First-principles data

[r2SCAN] CGaTi3 (P4/mbm): Fermi-level DOS projected onto Ti 3d orbitals (per eV per Ti atom) = 0.83, Fermi-level DOS projected onto Ga 4s orbitals (per eV per Ga atom) = 0.004, Fermi-level DOS projected onto Ga 4p orbitals (per eV per Ga atom) = 0.041, Fermi-level DOS projected onto C 2p orbitals (per eV per C atom) = 0.038
[r2SCAN] Fe6BC (Pmc21): Fermi-level DOS projected onto Fe 3d orbitals (per eV per Fe atom) = 0.60, Fermi-level DOS projected onto B 2p orbitals (per eV per B atom) = 0.15, Fermi-level DOS projected onto C 2p orbitals (per eV per C atom) = 0.18
[r2SCAN] FeMn3Si4 (R3): Fermi-level DOS projected onto Mn 3d orbitals (per eV per Mn atom) = 0.49, Fermi-level DOS projected onto Fe 3d orbitals (per eV per Fe atom) = 0.53, Fermi-level DOS projected onto Si 3p orbitals (per eV per Si atom) = 0.054
[r2SCAN] CaFe2NP (Cmcm): Fermi-level DOS projected onto Ca 3d orbitals (per eV per Ca atom) = 0.023, Fermi-level DOS projected onto Fe 3d orbitals (per eV per Fe atom) = 0.19, Fermi-level DOS projected onto P 3p orbitals (per eV per P atom) = 0.022, Fermi-level DOS projected onto N 2p orbitals (per eV per N atom) = 0.055
[r2SCAN] YSc5Al3 (P63/mcm): Fermi-level DOS projected onto Y 4d orbitals (per eV per Y atom) = 1.10, Fermi-level DOS projected onto Sc 3d orbitals (per eV per Sc atom) = 1.24, Fermi-level DOS projected onto Al 3p orbitals (per eV per Al atom) = 0.22
[r2SCAN] Hf4NS5 (C2/m): Fermi-level DOS projected onto Hf 5d orbitals (per eV per Hf atom) = 0.40, Fermi-level DOS projected onto N 2p orbitals (per eV per N atom) = 0.029, Fermi-level DOS projected onto S 3p orbitals (per eV per S atom) = 0.090
[r2SCAN] NPdTi2Zr (P4/mmm): Fermi-level DOS projected onto Zr 4d orbitals (per eV per Zr atom) = 0.50, Fermi-level DOS projected onto Ti 3d orbitals (per eV per Ti atom) = 0.98, Fermi-level DOS projected onto Pd 4d orbitals (per eV per Pd atom) = 0.23, Fermi-level DOS projected onto N 2p orbitals (per eV per N atom) = 0.029
[r2SCAN] Hf5Ru4Pd (P4/mmm): Fermi-level DOS projected onto Hf 5d orbitals (per eV per Hf atom) = 0.47, Fermi-level DOS projected onto Ru 4d orbitals (per eV per Ru atom) = 0.27, Fermi-level DOS projected onto Pd 4d orbitals (per eV per Pd atom) = 0.40
[r2SCAN+rVV10] Cs2MnSe3 (Cmcm): Fermi-level DOS projected onto Mn 3d orbitals (per eV per Mn atom) = 0.11, Fermi-level DOS projected onto Se 4p orbitals (per eV per Se atom) = 0.14
[r2SCAN] Al3Hf4N3Y2 (C2/c): Fermi-level DOS projected onto Y 4d orbitals (per eV per Y atom) = 0.63, Fermi-level DOS projected onto Hf 5d orbitals (per eV per Hf atom) = 0.53, Fermi-level DOS projected onto Al 3p orbitals (per eV per Al atom) = 0.15, Fermi-level DOS projected onto N 2p orbitals (per eV per N atom) = 0.069
[r2SCAN] Au2Ni3Sr (P6/mmm): Fermi-level DOS projected onto Sr 4d orbitals (per eV per Sr atom) = 0.13, Fermi-level DOS projected onto Ni 3d orbitals (per eV per Ni atom) = 1.11, Fermi-level DOS projected onto Au 5d orbitals (per eV per Au atom) = 0.098
[r2SCAN+rVV10] SSn3Te2 (Immm): Fermi-level DOS projected onto Sn 5s orbitals (per eV per Sn atom) = 0.003, Fermi-level DOS projected onto Sn 5p orbitals (per eV per Sn atom) = 0.018, Fermi-level DOS projected onto Te 5s orbitals (per eV per Te atom) = 0.003, Fermi-level DOS projected onto Te 5p orbitals (per eV per Te atom) = 0.006, Fermi-level DOS projected onto S 3p orbitals (per eV per S atom) = 0.004
[r2SCAN] Ir2Ni5W2 (P-1): Fermi-level DOS projected onto W 5d orbitals (per eV per W atom) = 0.65, Fermi-level DOS projected onto Ni 3d orbitals (per eV per Ni atom) = 0.78, Fermi-level DOS projected onto Ir 5d orbitals (per eV per Ir atom) = 0.67
[r2SCAN+rVV10] LaRhSr (P3m1): Fermi-level DOS projected onto Sr 4d orbitals (per eV per Sr atom) = 0.32, Fermi-level DOS projected onto La 5d orbitals (per eV per La atom) = 0.39, Fermi-level DOS projected onto La 4f orbitals (per eV per La atom) = 0.026, Fermi-level DOS projected onto Rh 4d orbitals (per eV per Rh atom) = 0.073
[r2SCAN+rVV10] Ge3La8STe4 (R-3m): Fermi-level DOS projected onto La 5d orbitals (per eV per La atom) = 0.48, Fermi-level DOS projected onto La 4f orbitals (per eV per La atom) = 0.063, Fermi-level DOS projected onto Ge 4s orbitals (per eV per Ge atom) = 0.001, Fermi-level DOS projected onto Ge 4p orbitals (per eV per Ge atom) = 0.11, Fermi-level DOS projected onto Te 5s orbitals (per eV per Te atom) = 0.002, Fermi-level DOS projected onto Te 5p orbitals (per eV per Te atom) = 0.060
[r2SCAN] CaGe2IrNi (I-4m2): Fermi-level DOS projected onto Ca 3d orbitals (per eV per Ca atom) = 0.29, Fermi-level DOS projected onto Ni 3d orbitals (per eV per Ni atom) = 0.44, Fermi-level DOS projected onto Ir 5d orbitals (per eV per Ir atom) = 0.51, Fermi-level DOS projected onto Ge 4s orbitals (per eV per Ge atom) = 0.033, Fermi-level DOS projected onto Ge 4p orbitals (per eV per Ge atom) = 0.28
[r2SCAN] NiPt2Zn4 (R-3m): Fermi-level DOS projected onto Ni 3d orbitals (per eV per Ni atom) = 0.66, Fermi-level DOS projected onto Pt 5d orbitals (per eV per Pt atom) = 0.18, Fermi-level DOS projected onto Zn 3d orbitals (per eV per Zn atom) = 0.011
[r2SCAN] Ba5Rh2O9 (P321): Fermi-level DOS projected onto Ba 5d orbitals (per eV per Ba atom) = 0.063, Fermi-level DOS projected onto Rh 4d orbitals (per eV per Rh atom) = 1.57, Fermi-level DOS projected onto O 2p orbitals (per eV per O atom) = 0.31
[r2SCAN] FeN3Sr3 (P63/m): Fermi-level DOS projected onto Sr 4d orbitals (per eV per Sr atom) = 0.021, Fermi-level DOS projected onto Fe 3d orbitals (per eV per Fe atom) = 0.055, Fermi-level DOS projected onto N 2p orbitals (per eV per N atom) = 0.023
[r2SCAN] AuSr2Zn (P21/m): Fermi-level DOS projected onto Sr 4d orbitals (per eV per Sr atom) = 0.71, Fermi-level DOS projected onto Au 5d orbitals (per eV per Au atom) = 0.046, Fermi-level DOS projected onto Zn 3d orbitals (per eV per Zn atom) = 0.004
[r2SCAN] ordered Na0.5Li1.5RhO3 (C2/m): Fermi-level DOS projected onto Rh 4d orbitals (per eV per Rh atom) = 0.96, Fermi-level DOS projected onto O 2p orbitals (per eV per O atom) = 0.26
[r2SCAN] Ga4Pd2Zr3 (C2/m): Fermi-level DOS projected onto Zr 4d orbitals (per eV per Zr atom) = 1.10, Fermi-level DOS projected onto Pd 4d orbitals (per eV per Pd atom) = 0.39, Fermi-level DOS projected onto Ga 4s orbitals (per eV per Ga atom) = 0.026, Fermi-level DOS projected onto Ga 4p orbitals (per eV per Ga atom) = 0.24
[r2SCAN] Ca2Ga2GeRh5 (P4/mbm): Fermi-level DOS projected onto Ca 3d orbitals (per eV per Ca atom) = 0.11, Fermi-level DOS projected onto Rh 4d orbitals (per eV per Rh atom) = 0.29, Fermi-level DOS projected onto Ga 4s orbitals (per eV per Ga atom) = 0.008, Fermi-level DOS projected onto Ga 4p orbitals (per eV per Ga atom) = 0.14, Fermi-level DOS projected onto Ge 4s orbitals (per eV per Ge atom) = 0.005, Fermi-level DOS projected onto Ge 4p orbitals (per eV per Ge atom) = 0.19
[r2SCAN] TeZr3 (I-4): Fermi-level DOS projected onto Zr 4d orbitals (per eV per Zr atom) = 0.80, Fermi-level DOS projected onto Te 5s orbitals (per eV per Te atom) = 0.014, Fermi-level DOS projected onto Te 5p orbitals (per eV per Te atom) = 0.068
[r2SCAN] Mg8NiZn2 (C2/m): Fermi-level DOS projected onto Ni 3d orbitals (per eV per Ni atom) = 0.33, Fermi-level DOS projected onto Zn 3d orbitals (per eV per Zn atom) = 0.003
[r2SCAN] Ba3In2Pt4Zn2 (P-3m1): Fermi-level DOS projected onto Ba 5d orbitals (per eV per Ba atom) = 0.33, Fermi-level DOS projected onto Pt 5d orbitals (per eV per Pt atom) = 0.14, Fermi-level DOS projected onto Zn 3d orbitals (per eV per Zn atom) = 0.006, Fermi-level DOS projected onto In 5s orbitals (per eV per In atom) = 0.061, Fermi-level DOS projected onto In 5p orbitals (per eV per In atom) = 0.50
[r2SCAN+rVV10] TeSe (I4/mmm): Fermi-level DOS projected onto Te 5s orbitals (per eV per Te atom) = 0.026, Fermi-level DOS projected onto Te 5p orbitals (per eV per Te atom) = 0.33, Fermi-level DOS projected onto Se 4p orbitals (per eV per Se atom) = 0.28
[r2SCAN] Cu2RhZr (I-4m2): Fermi-level DOS projected onto Zr 4d orbitals (per eV per Zr atom) = 0.81, Fermi-level DOS projected onto Rh 4d orbitals (per eV per Rh atom) = 0.25, Fermi-level DOS projected onto Cu 3d orbitals (per eV per Cu atom) = 0.082
[r2SCAN+rVV10] PtAlTe4 (C2/m): Fermi-level DOS projected onto Pt 5d orbitals (per eV per Pt atom) = 0.10, Fermi-level DOS projected onto Al 3p orbitals (per eV per Al atom) = 0.079, Fermi-level DOS projected onto Te 5s orbitals (per eV per Te atom) = 0.011, Fermi-level DOS projected onto Te 5p orbitals (per eV per Te atom) = 0.48
[r2SCAN] Au4HfZn3 (P4/mmm): Fermi-level DOS projected onto Hf 5d orbitals (per eV per Hf atom) = 1.25, Fermi-level DOS projected onto Au 5d orbitals (per eV per Au atom) = 0.099, Fermi-level DOS projected onto Zn 3d orbitals (per eV per Zn atom) = 0.006
[r2SCAN+rVV10] La4As3Te (Pmmm): Fermi-level DOS projected onto La 5d orbitals (per eV per La atom) = 0.42, Fermi-level DOS projected onto La 4f orbitals (per eV per La atom) = 0.057, Fermi-level DOS projected onto As 4s orbitals (per eV per As atom) = 0.001, Fermi-level DOS projected onto As 4p orbitals (per eV per As atom) = 0.063, Fermi-level DOS projected onto Te 5s orbitals (per eV per Te atom) = 0.001, Fermi-level DOS projected onto Te 5p orbitals (per eV per Te atom) = 0.050
[r2SCAN] C3O2Zr6 (C2/m): Fermi-level DOS projected onto Zr 4d orbitals (per eV per Zr atom) = 0.41, Fermi-level DOS projected onto C 2p orbitals (per eV per C atom) = 0.071, Fermi-level DOS projected onto O 2p orbitals (per eV per O atom) = 0.065